With SCAN, we obtain for zincblende copper monochloride a formation energy per atom of -0.54 eV atom⁻¹. Measurements on CuCl (F-43m) find a formation enthalpy of -134.7 kJ/mol (zincblende, 298 K). Calculations on C3H20N4S10 [Fmm2, no. 42] with PBEsol+D3(BJ) (remark: doubtful: it includes the strain energy of another functional's geometry) yield a formation energy per atom of -0.27 eV atom⁻¹. Calculations on GaIn3Zn4Ca2 [P-4m2, no. 115] with r²SCAN yield a formation energy per atom of -0.31 eV atom⁻¹. With r²SCAN, we obtain for CaAuAl [Pnma] a formation energy per atom of -0.75 eV atom⁻¹. With r²SCAN, we obtain for Y11La [P6/mmm, no. 191] a formation energy per atom of 0.06 eV atom⁻¹. With r²SCAN, we obtain for TaY15Si16 [Cmm2, no. 35] a formation energy per atom of -0.84 eV atom⁻¹. Calculations on scheelite lutetium lithium fluoride with r2SCAN0 yield a formation energy per atom of -4.12 eV atom⁻¹. Calculations on RhBaNaH6 [F-43m, no. 216] with r²SCAN yield a formation energy per atom of -0.56 eV atom⁻¹.